{"compound": "BiMo16W15", "space_group": "F-43m", "method": "r2SCAN", "volume of the unit cell (128 atoms) [Å³]": 2045}